Simulation summary

tetragonal U2GdSbO4 in P4/mmm, no. 123 | r2SCAN | enthalpy of formation -3.06 eV/atom
trigonal Sn3TiO8 in P3m1, no. 156 | r2SCAN | enthalpy of formation -1.83 eV/atom
Pt2Si3 in P63/mmc | r2SCAN | enthalpy of formation -0.54 eV/atom
Na2CuBN2 in P-3m1 | HSE06 | enthalpy of formation -0.39 eV/atom
tetragonal Co8Te in I4/mmm, no. 139 | r2SCAN | enthalpy of formation 0.18 eV/atom
FeNiSb4 in P2/m | r2SCAN | enthalpy of formation -0.06 eV/atom
LiIn2 in P63/mmc | r2SCAN | enthalpy of formation -0.14 eV/atom
triclinic PbC6ClF in P1, no. 1 | r2SCAN+rVV10 | enthalpy of formation -0.63 eV/atom
monoclinic Zn2Se3O7 in Cm, no. 8 | r2SCAN+rVV10 | enthalpy of formation -1.02 eV/atom
TaSiICl7 in Pm | r2SCAN+rVV10 | enthalpy of formation -1.41 eV/atom
hexagonal Ni4Co6YLa in P6/mmm, no. 191 | r2SCAN | enthalpy of formation -0.09 eV/atom
rhombohedral MoWO6 in R3m, no. 160 | HSE06 | enthalpy of formation -1.98 eV/atom